Computed values

r2SCANh run on Ga7P3As3Sb (R3m), +1.2% uniaxial strain along [0001] finished: calculated bandgap energy = 0.6 eV